Within SevenNet-0 (machine-learned potential), V3C in Pnma is found to have a unit-cell volume of 177.5 Å³ and a number of formula units Z of 4.
Ni₃CuP₈ in C2/m was studied in r²SCAN, where its unit-cell volume (24 atoms) equals 338.2 Å³.
Ag₃Co₃MnO₈ in P2/m was studied in r2SCAN+U+rVV10, where its unit-cell volume equals 321.3 Å³ and its number of atoms in the cell equals 30.
SrTiPt2Ga in I-4m2 was studied in HSE06, where its unit-cell volume (10 atoms) equals 201.3 Å³.